First-principles data

crystal; symmetry; theory; remark; result
AgFe2F7; C2/c; PBE+U; -; magnetic moment 0.00 μB per formula unit
Rb2Mg17Te18; P-4m2; r²SCAN+rVV10; -; net magnetic moment per formula unit 0.00 μB
Fe5RuPd4; Cmmm; PBEsol; another spin order may be lower; net magnetic moment 14.48 μB/formula unit
SbAsO3; P21/c; PBE; -; total magnetic moment 0.00 μB per formula unit
KTlCo2Cl6; C2/c; r²SCAN+U+rVV10; -; net moment 0.00 μB/formula unit
Hf2NiOs; Fm-3m; r2SCAN; -; net moment 0.00 μB per formula unit
BeMnSe2; I-42d; HLE17; -; total magnetic moment per formula unit 0.00 μB
Ba6Ca2Bi3AsSe2; C2; r2SCAN; -; total spin moment 0.00 μB per formula unit